FeTi6Sb2 (P-62m) by r2SCAN meta-GGA → ħω_p (intraband, unscreened) 2.70 eV, minimum unscreened ħω_p over polarizations 1.57 eV, energy of the lowest-lying plasmon 17.28 eV, total solar absorptance of an opaque surface 45 %, daylight transmittance of a 10 nm film 25 %, hyperbolic window width 0.00 eV
CaNi4Sn6 (I-42m), (001) surface, 9.4 Å film by r²SCAN+rVV10 → surface energy 0.7 J m-2